{"formula": "VCeO3", "sg": "Pm-3m", "xc": "DFT (LDA)", "remark": "doubtful; another spin order may be lower", "total spin moment [μB/formula unit]": 1.26}
{"formula": "Al4Ir3Fe", "sg": "P4/mmm", "xc": "DFT (r2SCAN)", "magnetic moment [μB per formula unit]": 0.00}
{"formula": "CoAg", "sg": "R-3m", "xc": "DFT-PBE", "remark": "another spin order may be lower", "magnetic moment per formula unit [μB]": 1.75}
{"formula": "ZrGeSi2Te6", "sg": "R3", "xc": "r²SCAN+D4", "magnetic moment per formula unit [μB]": 0.00}